Simulation summary

Q: What does DFT (r2SCAN) give for InTi<sub>2</sub>O<sub>5</sub> [#12]?
A: The D<sub>calc</sub> is 4.81 g/cc.

Task: estimate the r2SCAN+rVV10 result for Ba<sub>4</sub>CeS<sub>6</sub> [#167].
Answer: mean energy of the filled sulfur 3p states measured from the valence band edge -1.15 eV

Q: What does DFT (r2SCAN) give for La<sub>2</sub>Mg<sub>5</sub> [#72]?
A: The electronic density of states at the Fermi level N(E<sub>F</sub>) is 0.49 per eV per atom.

Q: What does DFT (r2SCAN) give for Cs<sub>3</sub>Sn<sub>2</sub>(SO<sub>4</sub>)<sub>2</sub>Cl<sub>3</sub> [#12]?
A: The formation energy from the elements is -1.8 eV per atom.

Q: What does DFT (r2SCAN) give for the antiperovskite SrPt<sub>3</sub>P(100) surface (top layer a half layer of SrPtP, then 2 Pt)?
A: The mean in-plane tensile surface stress is 1.3 N/m.

Task: estimate the r2SCAN+U result for Ca<sub>2</sub>Mo<sub>3</sub>O<sub>8</sub> [#186] (300 K).
Answer: κ<sub>L</sub>,a 7.5 W/mK, lattice thermal conductivity along the b axis 7.5 W/mK and lattice thermal conductivity along the c axis 5.0 W/mK

Q: What does r2SCAN+rVV10 give for C<sub>4</sub>HN<sub>5</sub> [#14]?
A: The electric field gradient V<sub>zz</sub> at H is 3.00 ×10²¹ V/m², the asymmetry parameter of the electric field gradient at H is 0.13, the abs(C<sub>Q</sub>) for H is 0.207 MHz and the highest pure quadrupole resonance frequency of hydrogen is 0.162 MHz.

Task: estimate the DFT (r2SCAN) result for V<sub>6</sub>SnP [#200].
Answer: occupation n_3d per V atom 4.1, centre of gravity of the occupied V 3d states with respect to the Fermi energy -1.43 eV, occupation n_5s per Sn atom 1.3, centre of gravity of the occupied Sn 5s states with respect to the Fermi energy -8.83 eV, occupation n_5p per Sn atom 3.2 and centre of gravity of the occupied Sn 5p states with respect to the Fermi energy -3.48 eV

Q: What does DFT (r2SCAN) give for Rh<sub>3</sub>Pb<sub>2</sub>Se<sub>2</sub> [#166]?
A: The electrical resistivity at 300 K is 87 uOhm cm.

Task: estimate the r2SCAN+U result for Rb<sub>2</sub>CuCoCl<sub>6</sub> [#12].
Answer: effective density of states in the valence band at room temperature 3.7e+19 cm^-3, separation of the two highest valence bands in the VBM spin channel 0.45 eV and separation of the valence-band edges of the two spin channels 0.38 eV

Q: What does hybrid DFT (HSE06) give for N on O's site next to Sb on Sn's site in rutile SnO2 [P42/mnm]?
A: The complex binding energy (Fermi level in the middle of the gap, energy released on pairing) is 0.09 eV, the complex binding energy (Fermi level at the conduction band minimum, energy released on pairing) is 0.82 eV and the complex binding energy (neutral defects, energy released on pairing) is 1.18 eV.

Q: What does DFT (r2SCAN) give for LaAg<sub>2</sub>TeO<sub>6</sub> [#14]?
A: The net magnetization is 0.1 μ_B/atom.